formula  symmetry  system  functional  remark  result
CaSnO3 (calcium tin oxide)  Imma  electron carriers  HSE06 + spin-orbit coupling  -  thermopower at 900 K for a doping level of 1e+18 cm⁻³ -508 μV K⁻¹; thermopower at 900 K for a doping level of 1e+19 cm⁻³ -312 μV K⁻¹; thermopower at 900 K for a doping level of 1e+20 cm⁻³ -135 μV K⁻¹
TlAgTiF6 (thallium silver titanium fluoride)  P3  -  DFT-r2SCAN  -  energy separation between the two highest valence bands 0.00 eV
NbAs (niobium arsenide)  I4_1md  single nickel impurity atom  DFT-r2SCAN  it replaces Nb; with a chemical potential of -1.35 eV for the replaced atom  solution energy relative to the elemental solute 1.81 eV
aluminum(100)/neodymium(III) sulfide (100) interface  -  -  r2SCAN+rVV10 with HSE06 band edges  this method failed a lab check: a barrier's change between two metals on one substrate; 4f levels left out  Schottky barrier height for electrons -0.426 eV; Schottky barrier height for holes 1.86 eV
W2NiB2 (tungsten nickel boride)  Immm  -  DFT-r2SCAN  -  ε2^inter(3 eV) 15; ε2^inter(5 eV) 13
Ni2O6Rb2Te  C2/m  -  r2SCAN+U  -  centroid of the Rb-projected phonon DOS 110 cm-1; centroid of the Ni-projected phonon DOS 215 cm-1; centroid of the Te-projected phonon DOS 252 cm-1; centroid of the O-projected phonon DOS 438 cm-1
cubic gallium nitride (110)/Ba2ZnAs2(010) junction  -  -  r2SCAN+rVV10  -  interfacial work of separation 0.98 J m⁻²; smallest cross-interface atomic separation 2.37 Å; interface dipole 1.82 eV
YFeCuSi2  I-4m2  -  DFT-r2SCAN  -  elastic constant C11 216 GPa; elastic constant C12 66.9 GPa; elastic constant C13 82.1 GPa; elastic constant C33 210 GPa; elastic constant C44 95.5 GPa; elastic constant C66 78.6 GPa
intermetallic Nb5Cu(110) surface  P4/mmm  7.0 Å thick film  DFT-PBEsol  -  electronic density of states near the Fermi level (within about 0.2 eV) 1.206 states/eV per atom
Li2ScRhO4 (lithium scandium rhodium oxide)  P2/m  -  PBEsol+DMFT  -  maximum long-time d-shell magnetic moment in the paramagnetic phase 0.035 μ_B; max. d-shell μ_inst 1.052 μ_B
Al2BiP (aluminum bismuth phosphide)  I-42d  point defect Cu_{i}  r2SCAN+rVV10, against HSE06's band edges  -  donor transition level below the conduction band minimum 0.26 eV; acceptor transition level relative to the valence band maximum 1.26 eV; depth of the defect's deepest level from the nearer band edge 0.26 eV
intermetallic Ta6VOs  I4/mmm  -  DFT-r2SCAN  -  magnetization M 0.14 μ_B/atom
GeS2Se2Sr2  P2_1/m  -  r2SCAN+rVV10  without LO-TO splitting  highest optical phonon frequency at Γ 408 cm-1
intermetallic CuAu8In2  C2/m  -  DFT-r2SCAN  -  principal component of the electric field gradient at the copper site -1.38 ×10²¹ V/m²; quadrupole asymmetry parameter for copper 0.10; absolute value of the nuclear quadrupole coupling constant of copper 7.34 MHz; highest zero-field quadrupole resonance frequency of the Cu nuclei 3.68 MHz; principal component of the electric field gradient at the indium site -3.94 ×10²¹ V/m²; quadrupole asymmetry parameter for indium 0.85
Sc6ZrN7 (scandium zirconium nitride)  R-3  -  DFT-r2SCAN  -  magnetization M 0.00 μ_B/atom
Ba4As2IBr  P2/m  -  r2SCAN+rVV10  -  hole eff. mass (b direction) 1.7 m_e; hole effective mass at 3° from the normal to the bc plane 5.9 m_e; mh at 3° to [001] 12 m_e
Ti3Os2Zn  P4/mmm  -  DFT-r2SCAN  -  magnetization M 0.00 μ_B/atom
AsBa2MgP  Cmc2_1  -  r2SCAN+rVV10  -  aa component of the lattice thermal conductivity tensor at 300 K (BTE with r2SCAN force constants) 3.16 W/(m·K); b-axis κl at T = 300 K obtained by solving the BTE with the r²SCAN functional 1.54 W/(m·K); lattice thermal conductivity κL in the c direction at 300 K from the phonon BTE with the r2SCAN functional 2.24 W/(m·K); r2SCAN BTE mean free path Λ50 at 50% thermal conductivity accumulation at 300 K 35.1 nm; κL (avg., isotopically pure, 300 K, r2SCAN-BTE) 2.33 W/(m·K); 4-phonon to total scattering rate ratio for heat-carrying modes (phonon BTE, r2SCAN, 300 K) 5.7 %
intermetallic MgZr4Co5  P4/mmm  -  PBEsol+DMFT  -  maximum long-time d-shell magnetic moment in the paramagnetic phase 0.522 μ_B; max. d-shell μ_inst 1.495 μ_B; mass enhancement m*/m 1.647
CsLaCdSe3 (cesium lanthanum cadmium selenide)  Cmcm  -  r2SCAN+rVV10  -  magnetization M 0.00 μ_B/atom
AlTa4S8  R3m  (11-20) surface  DFT-r2SCAN  -  adsorption energy of the undissociated CH4 molecule with the r²SCAN meta-GGA -0.45 eV
intermetallic UAuCu4  F-43m  point defect Zn_{Cu}, 25% Zn-doped  DFT-PBEsol  not the ground state  a 7.107 Å; average distance from the dopant site to its 6 nearest neighbors 2.506 Å; per-atom volume change ΔV/V0 3.772 %
2H-CuGaO2  P63/mmc  at 600 K  DFT-r2SCAN  -  phonon thermal conductivity 13 W/(m·K); isotopically pure lattice thermal conductivity 13 W/(m·K); phonon thermal conductivity for a grain size of 100 nm 8.0 W/(m·K); thermal diffusivity of the lattice 3.7 mm²/s; ρc_v 3.53 MJ/(m³ K); heat-capacity-weighted anharmonic linewidth-to-frequency ratio in percent 3.5
alpha-quartz O2Si  P3_221  Mg_{Si}–K_{i} center  DFT-HSE06  the host may rearrange around Mg_Si–K_i(+1); Mg_Si–K_i(+1) may not be converged  magnetic moment (q = +1) 0 μ_B